First-principles data

Calculations on Fe3 Mn1 Ta2 in P6_3/mmc, no. 194 with r²SCAN, quasi-harmonic to first order yield a mean linear thermal expansion coefficient at 300 K from r2SCAN of 7.2 ×10⁻⁶ K⁻¹, a mean linear CTE (300–1000 K, r2SCAN) of 7.5 ×10⁻⁶ K⁻¹, a Grüneisen γ (300 K, r²SCAN) of 1.33 and a r2SCAN thermal pressure coefficient at 300 K of 3.84 MPa/K.